Calculated properties

trigonal AlSnO$_{3}$ (No. 162) by DFT (r2SCAN) -> cell volume V (Z = 2) 138.1 Å³